First-principles data

Compound, Space group, Functional, Band gap by HSE06 with spin-orbit coupling [eV], Topological band gap by HSE06 [eV]
Sr2Pb, C2/m, HSE06 with spin-orbit coupling, 0.00, 0.00